{"formula": "Bi3La", "sg": "I4/mmm, No. 139", "case": "(1 0 0) face, d_slab = 7.1 Å", "xc": "r2SCAN", "mean distance to the nearest neighbour [Å]": 3.347, "distance between the film's outermost nuclei [Å]": 5.313, "shortest distance between two atoms [Å]": 3.175}
{"formula": "FeCoNi3", "sg": "I4mm", "case": "(110) surface, 6.9 Å film", "xc": "r2SCAN", "mean distance to the nearest neighbour [Å]": 2.413, "distance between the film's outermost nuclei [Å]": 5.405, "shortest distance between two atoms [Å]": 2.403}
{"formula": "CoMn5", "sg": "P-62m, No. 189", "case": "(10-10) face, d_slab = 7.4 Å", "xc": "PBEsol", "remark": "doubtful", "mean distance to the nearest neighbour [Å]": 2.370, "distance between the film's outermost nuclei [Å]": 6.316, "shortest distance between two atoms [Å]": 2.357}
{"formula": "Fe2GaNb", "sg": "Fm-3m, No. 225", "case": "constrained to the VFe2Ga lattice", "xc": "PBEsol", "mean distance to the nearest neighbour [Å]": 2.444, "mean distance from the Nb site to its 8 nearest neighbours [Å]": 2.444}
{"formula": "Al2GaN4Sc", "sg": "Cmmm, No. 65", "case": "+2.4% [100] uniaxial strain, lateral dimensions fixed", "xc": "r2SCAN", "mean distance to the nearest neighbour [Å]": 2.094, "shortest distance from Ga to its first shell of neighbours [Å]": 2.055, "longest distance from Ga to its first shell of neighbours [Å]": 2.107}
{"formula": "LiMgH3", "sg": "R3c", "case": "+0.75% shear strain between [11-20] and [1-100]", "xc": "r2SCAN", "mean distance to the nearest neighbour [Å]": 1.917, "shortest distance from Li to its first shell of neighbours [Å]": 1.923, "longest distance from Li to its first shell of neighbours [Å]": 2.078}
{"formula": "Mg5Te6Zn", "sg": "P-31m, No. 162", "case": "+2% [0001] uniaxial strain, lateral dimensions fixed", "xc": "HSE06", "mean distance to the nearest neighbour [Å]": 2.955, "shortest distance from Zn to its first shell of neighbours [Å]": 2.938, "longest distance from Zn to its first shell of neighbours [Å]": 2.938}
{"formula": "lapieite (CuNiS3Sb)", "case": "(0 1 0) face, d_slab = 3.7 Å", "xc": "r2SCAN", "mean distance to the nearest neighbour [Å]": 2.204, "distance between the film's outermost nuclei [Å]": 3.007, "shortest distance between two atoms [Å]": 2.061}
{"formula": "Ti2Sn2PtS10", "sg": "P-3m1", "case": "on the lattice of Zr2Sn2PtS10", "xc": "r²SCAN+rVV10", "mean distance to the nearest neighbour [Å]": 2.500, "mean distance from the Ti site to its 6 nearest neighbours [Å]": 2.478}
{"formula": "Ca6Zn2N", "sg": "Fm-3m", "case": "on the lattice of Ca6Mg2N", "xc": "r2SCAN", "mean distance to the nearest neighbour [Å]": 2.708, "mean distance from the Zn site to its 12 nearest neighbours [Å]": 3.654}
{"formula": "Ni8P", "sg": "I4/mmm, No. 139", "case": "(1 1 0) face, d_slab = 10.3 Å", "xc": "PBEsol", "mean distance to the nearest neighbour [Å]": 2.362, "distance between the film's outermost nuclei [Å]": 8.393, "shortest distance between two atoms [Å]": 2.314}
{"formula": "Au2Zr", "sg": "I4/mmm, No. 139", "case": "(1 1 0) face, d_slab = 7.5 Å", "xc": "r2SCAN", "mean distance to the nearest neighbour [Å]": 2.897, "distance between the film's outermost nuclei [Å]": 5.042, "shortest distance between two atoms [Å]": 2.878}
{"formula": "Co5GeSi4", "sg": "P4/m, No. 83", "case": "(1 1 0) face, d_slab = 13.6 Å", "xc": "r2SCAN", "mean distance to the nearest neighbour [Å]": 2.290, "distance between the film's outermost nuclei [Å]": 13.19, "shortest distance between two atoms [Å]": 2.245}
{"formula": "Pt4SnZr", "sg": "F-43m, No. 216", "case": "constrained to the ZrNi4Sn lattice", "xc": "r2SCAN", "mean distance to the nearest neighbour [Å]": 2.565, "mean distance from the Pt site to its 6 nearest neighbours [Å]": 2.428}
{"formula": "Pt4CuAl3", "sg": "P2/m", "case": "on the lattice of Ag4CuAl3", "xc": "r2SCAN", "mean distance to the nearest neighbour [Å]": 2.665, "mean distance from the Pt site to its 12 nearest neighbours [Å]": 2.830}
{"formula": "LaIrAl", "sg": "Pnma", "case": "(010) surface, 6.4 Å film", "xc": "r2SCAN", "mean distance to the nearest neighbour [Å]": 2.644, "distance between the film's outermost nuclei [Å]": 4.282, "shortest distance between two atoms [Å]": 2.528}